Computed values

Compound, Symmetry, Functional, Result
PbTcO4Br, C2/m, r2SCAN+rVV10, unit cell volume 584.9 Å³; number of formula units Z 4
PtSSe, "P3m1, No. 156", optB86b-vdW, unit cell volume (Z = 2) 122.9 Å³
Na3PS4, "I-43m, No. 217", DFT-PBEsol, unit cell volume (Z = 2) 331.0 Å³; volume per atom 20.69 Å³
PbTi, "Cmcm, No. 63", DFT-HSE06, unit cell volume 173.1 Å³; number of formula units Z 4
V7Ba4O16, "I-43m, No. 217", PBE+U, unit cell volume 1090 Å³; number of atoms in the cell 54
stibnite Sb2S3, "Pnma, No. 62", r2SCAN+D3(BJ), unit cell volume 489.4 Å³; number of atoms in the cell 20
TaZr8Y7N16, "P-1, No. 2", DFT-r2SCAN, unit cell volume (Z = 1) 412.5 Å³; volume per atom 12.89 Å³
Ir5Sc2GeB2, "P4/mbm, No. 127", DFT-r2SCAN, unit cell volume 268.0 Å³; number of formula units Z 2; volume per atom 13.40 Å³
Ag2TeCl6, R-3, PET-MAD-S 1.6+D3(BJ) (machine-learned potential), "unit cell volume (hexagonal axes, Z = 3) 679.3 Å³"
Ru4AsP, "P4mm, No. 99", DFT-PBEsol, unit cell volume 83.59 Å³; number of atoms in the cell 6
Mo4As3S8, "P-3, No. 147", vdW-DF-cx, unit cell volume (30 atoms) 594.9 Å³
Ba3NP, "Pm-3m, No. 221", MACE-MPA-0 (machine-learned potential), unit cell volume 156.2 Å³; number of formula units Z 1
SnSi2, "P-3m1, No. 164", DFT-PBEsol, unit cell volume (Z = 2) 146.9 Å³
HfLaAs2, "R-3m, No. 166", rev-vdW-DF2, "unit cell volume (hexagonal axes, 12 atoms) 288.0 Å³"
ZrLa2SrO6, "R3, No. 146", DFT-r2SCAN, "unit cell volume (hexagonal axes, Z = 3) 480.7 Å³"
GaCdRbCs2Te4, "P212121, No. 19", DFT-HSE06, unit cell volume (36 atoms) 1546 Å³